Calculated properties

compound  symmetry  method  result
ZnBeTe2  Pmc21  r²SCAN+rVV10  E_above_hull 18 meV per atom; atomisation energy per atom 3.12 eV per atom; calculated density 5.44 g cm⁻³; spin-orbit-corrected formation energy per atom -0.470 eV per atom
monoclinic Co$_2$TlCsBr$_6$  C2/c, monoclinic  r²SCAN+U+rVV10  E_above_hull 60 meV per atom; calculated density 4.62 g cm⁻³; spin-orbit-corrected formation energy per atom -0.955 eV per atom